First-principles data

Q: What does DFT-r2SCAN give for Sr3NpZr2N6 (space group #12)?
A: The total magnetic moment per atom is 0.0 μB/atom.

Task: estimate the DFT-r2SCAN result for Pd3Pt4In (space group #12).
Answer: absorptive part of the interband relative permittivity at 0.5 eV 136, absorptive part of the interband relative permittivity at 0.75 eV 69, absorptive part of the interband relative permittivity at 1 eV 48, absorptive part of the interband relative permittivity at 1.25 eV 37, absorptive part of the interband relative permittivity at 1.5 eV 30 and absorptive part of the interband relative permittivity at 2 eV 20

Task: estimate the r²SCAN+rVV10 result for SrDy2O4 (space group #62).
Answer: D_calc 7.83 g/cm³ and energy above the lowest-energy combination of other phases -20 meV/atom

Task: estimate the DFT-r2SCAN result for K3ErSc2S6 (space group #12).
Answer: principal EFG component Vzz at the Sc site 0.50 ×10²¹ V/m², electric field gradient asymmetry η at the scandium nucleus 0.03, magnitude of the Sc quadrupole coupling constant 2.65 MHz and position of the highest-frequency peak in the scandium NQR spectrum 0.569 MHz

Q: What does r²SCAN+D3(BJ)-ATM give for a Zn-for-Al substitution (Zn_Al) in GaAl2P2Sb (space group #119) (on 1 of 10 sublattice sites) (remark: doubtful)?
A: The net magnetic moment of the simulation cell (spin only) is 0.476 Bohr magnetons and the highest spin magnetic moment among all atomic sites is 0.068 Bohr magnetons.

Q: What does DFT-r2SCAN give for TaV5C6 (space group #12)?
A: The Fermi-level density of states is 0.42 per eV per atom.

Task: estimate the r²SCAN+rVV10 result for Y6P2Te3S (space group #12).
Answer: optical dielectric constant (real part, 633 nm) 2.5 and Im(ε) at 633 nm 9.6

Task: estimate the r²SCAN+rVV10 result for tetragonal ZnSnSb2(100)/tetragonal CdSnAs2(100), fit 3 (remark: not checked against measurements).
Answer: Ev(film) - Ev(substrate) 0.60 eV and Ec(film) - Ec(substrate) 0.65 eV

Q: What does DFT-r2SCAN give for Al on Si's site next to F on O's site in HfSiO4 (space group I41/amd)?
A: The Eb (positive = bound) for Al_Si^{-1} + F_O^{+1} -> (Al_Si-F_O)^{0} is 1.11 eV.

Q: What does r²SCAN shifted to the HSE06 gap+SOC give for C2H5ClN6PbS (space group #14)?
A: The optical absorption edge at 1 μm⁻¹ (direct transitions only) is 3.79 eV, the computed onset–gap separation (E_onset − E_gap) is 0.00 eV, the optical absorption edge at 10 μm⁻¹ (direct transitions only) is 3.95 eV, the absorption coefficient at 589 nm from direct transitions is 0.00 per μm and the maximum theoretical PV efficiency for a 0.5-micrometer-thick absorber (direct absorption only) is 0.3 %.

Task: estimate the DFT-r2SCAN result for BaNiGe (space group #12).
Answer: mean atoms-in-molecules (AIM) basin volume for Ba 28.9 Å³, mean atoms-in-molecules (AIM) basin volume for Ni 17.9 Å³ and mean atoms-in-molecules (AIM) basin volume for Ge 29.1 Å³

Q: What does r²SCAN+rVV10 shifted to the HSE06 gap give for In2TeS2 (space group #109)?
A: The computed onset–gap separation (E_onset − E_gap) is 0.05 eV, the optical absorption edge at 10 μm⁻¹ (direct transitions only) is 3.26 eV, the absorption coefficient at 589 nm from direct transitions is 0.00 per μm and the maximum theoretical PV efficiency for a 0.5-micrometer-thick absorber (direct absorption only) is 10.9 %.

Task: estimate the DFT-r2SCAN result for Ni5Si2 (space group #66).
Answer: average net Bader charge per Ni atom -0.19 e and average net Bader charge per Si atom 0.48 e

Task: estimate the r²SCAN+rVV10 result for La5Al2Te2 (space group Cmce).
Answer: elastic constant C44 27.0 GPa, elastic constant C55 25.2 GPa and elastic constant C66 12.9 GPa

Q: What does r²SCAN+rVV10 give for InTi4Te8 (space group R-3m)?
A: The In 5s PDOS at EF (states/eV/In atom) is 0.066, the In 5p PDOS at EF (states/eV/In atom) is 0.046, the Ti 3d PDOS at EF (states/eV/Ti atom) is 1.14, the Te 5s PDOS at EF (states/eV/Te atom) is 0.007 and the Te 5p PDOS at EF (states/eV/Te atom) is 0.11.

Q: What does PET-OMAD-S (machine-learned potential) give for NbMo (space group #166)?
A: The min. optical phonon freq. at Γ (imag. as negative) is 182.6 cm⁻¹.